{"compound": "orthorhombic AlS (aluminum monosulfide)", "space_group": "Pnnm, no. 58", "method": "r²SCAN", "formation energy [eV per atom]": -0.99}
{"compound": "tetragonal Fe3 Mn1 V4", "space_group": "P4/mmm, no. 123", "method": "r²SCAN", "formation energy [eV per atom]": -0.10}